SrCuS0.767Te0.233F [P4/nmm], configurationally random alloy by DFT (r2SCAN) -> ΔE_mix 12.2 meV per atom, interaction parameter Ω 0.274 eV per shared site, theoretical density 5.22 g/cm³, V/V_Vegard − 1 1.2 %
Pd6PtBi [P4/mmm] by DFT (r2SCAN) -> CIELAB lightness L* 82, CIELAB a* 1, CIELAB yellow-blue coordinate b* 2, colour coordinate C* (CIELAB) 2
monoclinic Ga2Se3 by DFT (r2SCAN) (remark: signs depend on the cell's orientation) -> Pockels tensor component r33 (electronic part) -6.12 pm/V, Pockels tensor component r21 (electronic part) -3.50 pm/V, Pockels tensor component r62 (electronic part) -3.40 pm/V, Pockels tensor component r23 (electronic part) 2.52 pm/V, Pockels tensor component r11 (electronic part) 3.15 pm/V, Pockels tensor component r42 (electronic part) 2.32 pm/V
BiGaSn [I4mm], (100) in-plane biaxial strain of -0.5% by DFT-PBEsol -> calculated VBM–CBM gap 0.00 eV